At the r2SCAN level, Mg$_{6}$ZnSn in P4/mmm shows an interband contribution to ε$_{2}$ at 0.5 eV of 96, an interband contribution to ε$_{2}$ at 0.75 eV of 43, an interband contribution to ε$_{2}$ at 1 eV of 40, an interband contribution to ε$_{2}$ at 1.25 eV of 42, an interband contribution to ε$_{2}$ at 1.5 eV of 36 and an interband contribution to ε$_{2}$ at 2 eV of 19.